With PBE+D3(BJ), we obtain for a freestanding sheet of ZrSnSSe3 (space group Cm, #8) (number of layers: 2) a cleavage energy Ecl of 0.4 J m-2.
Calculations on a freestanding sheet of ZrSSe (space group P3m1, #156) (number of layers: 2) with PBE+D3(BJ) yield a cleavage energy Ecl of 0.5 J m-2.
Calculations on a freestanding sheet of C (space group R-3m, #166) (number of layers: 2) with optB86b-vdW yield a cleavage energy Ecl of 0.4 J m-2.
With PBE+D3(BJ), we obtain for a freestanding sheet of 1T-TiSe2 (space group P-3m1, #164) (1 layer thick) a cleavage energy Ecl of 0.6 J m-2.
Calculations on a freestanding sheet of Al2TeSe (space group R3m, #160) (number of layers: 4) with PBE+D3(BJ) yield a cleavage energy Ecl of 0.3 J m-2.
Calculations on a freestanding sheet of Ta2PdS6 (space group C2/m, #12) (number of layers: 2) with PBE+D3(BJ) yield a cleavage energy Ecl of 0.5 J m-2.
Calculations on a sheet of NbBiCl (space group P3m1) (3 layers) with DFT (LDA) yield a cleavage energy Ecl of 0.1 J m-2.
With CHGNet 0.3.0+D3(BJ) (machine-learned potential), we obtain for a freestanding sheet of MnBi2Te4 (space group R-3m, #166) (1 layer thick) a cleavage energy Ecl of 0.3 J m-2.
With PBE+D3(BJ), we obtain for a sheet of Ta2PdSe6 (space group C2/m) (1 layer) a cleavage energy Ecl of 0.5 J m-2.
Calculations on a freestanding sheet of AgNO2 (space group Imm2, #44) (1 layer thick) with r2SCAN+D3(BJ) yield a cleavage energy Ecl of 0.6 J m-2.
Calculations on a freestanding sheet of In3GaSe3S (space group Pm, #6) (number of layers: 2) with PET-OMat-S+D3(BJ) (machine-learned potential) yield a cleavage energy Ecl of 0.3 J m-2.
With vdW-DF-C09, we obtain for a freestanding sheet of SnMoO5 (space group P21/m, #11) (1 layer thick) a cleavage energy Ecl of 0.7 J m-2.
With PBE+D3(BJ), we obtain for a sheet of 4Hc-TaSe2 (space group P63mc) (4 layers) a cleavage energy Ecl of 0.6 J m-2.
With MACE-MPA-0+D3(BJ) (machine-learned potential), we obtain for a freestanding sheet of BeCl2 (space group P-3m1, #164) (number of layers: 4) a cleavage energy Ecl of 0.2 J m-2.
Calculations on a sheet of SnMoS4 (space group Cm) (2 layers) with DFT (LDA) yield a cleavage energy Ecl of 0.4 J m-2.
Calculations on a freestanding sheet of YCl (space group R-3m, #166) (1 layer thick) with rev-vdW-DF2 yield a cleavage energy Ecl of 0.2 J m-2.